Simulation summary

Within PBEsol with spin–orbit coupling, the tin phosphide SnP3 (space group R-3m, No. 166) is found to have an electron-phonon resistivity at 300 K of 34.0 μΩ cm.

Within PBEsol, intermetallic Fe2Co3Ni (space group P4mm, No. 99) is found to have a K0 of 218 GPa.

Na2CaZrO4 (space group P2/m) was studied in r2SCAN, where its ΔHf equals -2.88 eV atom⁻¹.

intermetallic PtCu3 (space group Pm-3m, No. 221) was studied in r2SCAN-L, where its lattice constant a equals 3.711 Å. As measured, it has a = 3.68 Å (cP4).

Within PET-OMAD-S+D3(BJ) (machine-learned potential), RbLi2BN2 (space group I4/mmm, No. 139) is found to have a softest optical mode frequency at q = 0 (negative if unstable) of 91.99 cm⁻¹.

Within AMSET without the carriers' screening of phonons (r2SCAN's bands fitted to HSE06's, with spin-orbit coupling), the calcium mercury cadmium selenide CaHgCd2Se4 (space group I-42m, No. 121) is found to have a relative contribution of polar optical phonons to electron scattering in the pure crystal at 600 K of 97 %, an AMSET n-type PF_best/PF_worst at 600 K and the optimal doping for the best axis of 1.0, a peak n-type thermoelectric power factor S²σ at 600 K along the most favorable axis, from AMSET of 2.9 μW/(cm K²), an AMSET n-type conductivity at 600 K for n = 10¹⁹ cm⁻³ of 82 S/cm and an AMSET-calculated mobility at 600 K for an electron concentration of 10¹⁹ cm⁻³ of 51 cm2/V·s.

A (100) slab of η-Nb3Cr3C (terminated by 2 Cr, with Nb beneath) was studied in r2SCAN, where its WF equals 4.18 eV.

ReO3F (space group P2/c, No. 13) was studied in r2SCAN+rVV10, where its distance to the convex hull equals 0.0 meV per atom, its cohesive energy per atom equals 5.35 eV atom⁻¹, its density equals 6.22 g/cc and its formation energy E_f calculated with spin–orbit coupling (SOC) equals -1.846 eV atom⁻¹.